First-principles data

compound	symmetry	theory	result
orthorhombic dicalcium silicide	Pnma	r²SCAN	cell volume (12 atoms) 330.5 Å³; volume per atom 27.54 Å³
Ga3Ge5Hf6Si2Te2	I-4m2	r2SCAN+rVV10	conventional cell volume 669.6 Å³; number of atoms in the cell 36
Ag3Zn3Si2	Pmm2	r²SCAN	conventional cell volume (8 atoms) 126.4 Å³
cubic tantalum carbide	-	r2SCAN+rVV10	cell volume V (8 atoms) 88.40 Å³
ordered Sb0.5P1.5Ga	I-4m2	SevenNet-0 (machine-learned potential)	cell volume V (12 atoms) 278.3 Å³; volume per atom 23.19 Å³
GaLaZn	P63/mmc	HSEsol	unit cell volume (6 atoms) 137.3 Å³
SrMgO2	Pnma	r²SCAN	cell volume V (Z = 4) 220.9 Å³
CN2Zr4	I-4m2	PET-MAD-S 1.6 (machine-learned potential)	unit cell volume (Z = 2) 199.4 Å³